[DFT (PBEsol)] K3RbIn2Sb2 (space group Pm): unit cell volume = 292.1 Å³, number of formula units Z = 1
[revPBE] CeZr3 (space group Pm-3m): volume of the unit cell = 100.4 Å³, number of atoms in the cell = 4
[rev-vdW-DF2] ScBN2 (space group P21/m): cell volume V (8 atoms) = 79.43 Å³
[DFT (LDA)] CoTeCl (space group C2/m): unit cell volume (12 atoms) = 240.3 Å³
[HSE06+D3(BJ)] 1T-Lu2CCl2 (space group P-3m1): volume of the conventional unit cell = 98.61 Å³, number of formula units Z = 1, volume per atom = 19.72 Å³
[DFT (r2SCAN)] MgNpO4 (space group Cmmm): cell volume = 148.2 Å³, number of atoms in the cell = 12, volume per atom = 12.35 Å³
[SG4] PdSnS2 (space group R-3m): unit-cell volume (hexagonal axes, Z = 3) = 215.8 Å³
[PET-OMat-S (machine-learned potential)] Ti5Hf (space group Amm2): unit cell volume (Z = 2) = 218.6 Å³
[r2SCAN+rVV10] CsKPt3Se4 (space group Fmm2): volume of the unit cell (36 atoms) = 978.1 Å³
[DFT (r2SCAN)] barium zinc tungstate (space group Fm-3m): cell volume V (Z = 4) = 540.4 Å³, volume per atom = 13.51 Å³
[EAM (force field)] ZrCu (space group Pm-3m): unit cell volume = 32.47 Å³, number of formula units Z = 1
[r2SCAN+D4] boron oxyfluoride (space group Pmn21): conventional cell volume (6 atoms) = 52.38 Å³, volume per atom = 8.730 Å³
[SevenNet-0 (machine-learned potential)] ordered Zr0.5Ti0.5Se2 (space group P21): cell volume (12 atoms) = 270.2 Å³
[DFT (PBEsol)] TaNi (space group P4/nmm): cell volume (Z = 2) = 56.29 Å³
[hybrid DFT (HSE06)] La3As2Bi (space group P-3m1): unit-cell volume = 190.1 Å³, number of formula units Z = 1
[r2SCAN+U] Sr2FePdO6 (space group R-3): cell volume V (hexagonal axes) = 361.5 Å³, number of formula units Z = 3
[DFT (r2SCAN)] LaZn2 (space group Imma): unit cell volume (12 atoms) = 264.8 Å³, volume per atom = 22.06 Å³
[r2SCAN+U] FeO (space group I-4m2): conventional cell volume = 47.92 Å³, number of formula units Z = 2
[AM05] Ba2HfZrO6 (space group Fm-3m): unit cell volume = 582.8 Å³, number of formula units Z = 4
[r2SCAN0] L10 iron platinum (space group P4/mmm): cell volume V = 28.52 Å³, number of atoms in the cell = 2, volume per atom = 14.26 Å³
[r2SCAN+rVV10] lithium hexafluoroantimonate(V) (space group Fm-3m): cell volume V (Z = 4) = 466.2 Å³, volume per atom = 14.57 Å³
[hybrid DFT (HSE06)] kesterite-type Cu2ZnSiTe4: cell volume (Z = 2) = 431.0 Å³, volume per atom = 26.94 Å³
[DFT (PBE)] CuMo (space group P4/mmm): unit cell volume (2 atoms) = 27.83 Å³, volume per atom = 13.91 Å³
[r2SCAN+rVV10] ZnGa(CN2)N (space group Pmn21): conventional cell volume = 138.5 Å³, number of atoms in the cell = 12, volume per atom = 11.54 Å³
[r2SCAN+U] NiMnO3 (space group R3c): cell volume V (hexagonal axes, Z = 6) = 281.7 Å³
[DFT (PBEsol)] Zn6Se2STe3 (space group P31m): cell volume V (Z = 1) = 294.3 Å³
[rev-vdW-DF2] AlB5As6 (space group Amm2): unit cell volume (24 atoms) = 465.6 Å³
[DFT (r2SCAN)] BaTaF7 (space group P21/c): unit cell volume (36 atoms) = 604.4 Å³
[DFT (PBE)] MnNi3 (space group Pmmm): unit cell volume = 45.88 Å³, number of atoms in the cell = 4
[DFT (r2SCAN)] B1 lanthanum monosulfide: volume of the unit cell = 204.2 Å³, number of atoms in the cell = 8, volume per atom = 25.52 Å³
[DFT (PBEsol)] CsCl-type cesium bromide: cell volume (Z = 1) = 76.09 Å³
[DFT (r2SCAN)] CaPbMg14Te16 (space group P-4m2): volume of the unit cell (Z = 1) = 1125 Å³